First-principles data

At the r2SCAN level, Ca3YGa4 (P4/mmm) (remark: metallic, and in good metals electrons carry most of the heat) shows a K/μ of 1.56, a longitudinal wave velocity of 4.55 km s⁻¹, a transverse speed of sound of 2.68 km s⁻¹, an average elastic wave velocity vm of 2.97 km s⁻¹, a Debye temperature of 307 K and a κ_min of 0.67 W/m-K.